Calculations on Rb2K3US6 in C2/m with r2SCAN+rVV10 yield a U-6d N(E<sub>F</sub>) per eV per U atom of 0.006, a U-5f N(E<sub>F</sub>) per eV per U atom of 0.022 and a S-3p N(E<sub>F</sub>) per eV per S atom of 1.24.